{"formula": "Al4 Ge3 O12", "sg": "C2/m", "xc": "hybrid DFT (HSE06)", "energy of formation [eV per atom]": -2.46}
{"formula": "tantalum molybdenum nitride TaMoN", "sg": "P4/nmm", "xc": "DFT (r2SCAN)", "bulk modulus [GPa]": 323}
{"formula": "Ni1 O6 Po1 Pt1", "sg": "P42nm", "xc": "hybrid DFT (HSE06)", "calculated least direct gap [eV]": 0.69}
{"formula": "anatase TiO2", "case": "interstitial Ag (Ag_i) diffusion, doubly positive, unpaired electrons: 1", "xc": "DFT (r2SCAN)", "remark": "this method missed its lab check", "migration barrier (in all three dimensions) [eV]": 0.98}
{"formula": "Bi2 O9 Si3", "sg": "P63/m", "case": "(0001) surface plane, terminated by Bi over 3 O", "xc": "DFT (r2SCAN)", "tensile surface stress averaged over directions [N/m]": -0.8}
{"formula": "barium zinc iridium oxide Ba3ZnIrO6", "sg": "C2/c", "xc": "PBEsol+U", "static permittivity": 18.1}
{"formula": "thallium strontium manganese fluoride Tl4SrMn3F12", "sg": "Im-3m", "xc": "r2SCAN+U shifted to the HSE06 gap", "refractive index at long wavelengths": 1.73, "electronic permittivity": 2.99, "refractive index at 589 nm": 1.76, "Abbe number": 36, "onset of direct absorption at 1 per μm [eV]": 4.45, "calculated onset above band gap [eV]": 0.84}
{"formula": "Ge3 Nb4 Se4 Si1", "sg": "I-42m", "xc": "DFT (r2SCAN)", "remark": "doubtful: it includes the strain energy of another functional's geometry", "energy of formation [eV per atom]": -0.61}